First-principles data

LaYPdCu (space group Amm2) was studied in r2SCAN, where its CIE L* equals 76, its CIE a* equals 0.00, its yellowness (b*) equals 9 and its CIELAB chroma equals 9.
Within r2SCAN, orthorhombic intermetallic YbPdGa₂ (space group Cmcm) is found to have a CIE L* of 79, a CIE a* of 3, a yellowness (b*) of 3 and a CIELAB chroma of 4.